{"formula": "intermetallic TcAu2Tl5", "sg": "P321, #150", "xc": "r2SCAN", "density [g/cm³]": 11.91, "energy above competing phases [meV/atom]": 72, "cohesive energy [eV/atom]": 2.91, "states at Fermi level [per eV per atom]": 0.44}
{"formula": "Pb2Lu2O7 (lead lutetium oxide)", "sg": "Fd-3m, #227", "xc": "r2SCAN", "shear modulus [GPa]": 80, "Young's modulus [GPa]": 208}
{"formula": "Sr3Zn3Al2", "sg": "Cmcm", "xc": "r2SCAN", "field gradient Vzz (Al) [×10²¹ V/m²]": 0.92, "field gradient's asymmetry (Al)": 0.70, "quadrupole coupling size (Al) [MHz]": 3.28, "highest NQR line (Al) [MHz]": 0.911}
{"formula": "intermetallic PtZn3", "sg": "I4/mmm, #139", "case": "Ir on the Pt site (Ir_Pt), 1 in 9", "xc": "HISS", "density of states within about 0.4 eV of the Fermi level [states/eV per atom]": 0.180}
{"formula": "K2HoYSe4 (potassium holmium yttrium selenide)", "sg": "P2/m, #10", "xc": "r²SCAN+rVV10", "volume [Å³ per atom]": 28}
{"formula": "AgCu2TaSe4", "sg": "P-42m", "case": "(001) surface, ending in half a plane of Ag over 2 Se, from the bulk band edges", "xc": "HSE06", "surface electron affinity [eV]": 2.4}
{"formula": "15R-SiC", "case": "at 600 K", "xc": "r2SCAN", "lattice thermal conductivity (a) [W/(m K)]": 150, "lattice thermal conductivity (b) [W/(m K)]": 150, "lattice thermal conductivity (c) [W/(m K)]": 120}
{"formula": "Ba2CaPd3O6 (barium calcium palladium oxide)", "sg": "Fmmm, #69", "case": "positive charge carriers (holes)", "xc": "HSE06 + SOC", "Seebeck coefficient at 300 K (doping 1e+18 per cm³) [μV/K]": 695, "Seebeck coefficient at 300 K (doping 1e+19 per cm³) [μV/K]": 496, "Seebeck coefficient at 300 K (doping 1e+20 per cm³) [μV/K]": 300, "Seebeck coefficient at 300 K (doping 1e+21 per cm³) [μV/K]": 108}